[PET-MAD-S 1.6 (machine-learned potential)] ScInN₂ (space group C2/c): unit cell volume = 382.1 Å³, number of atoms in the cell = 32
[DFT-r2SCAN] Sr2InF7 (space group P21/c): unit-cell volume (Z = 4) = 557.2 Å³, volume per atom = 13.93 Å³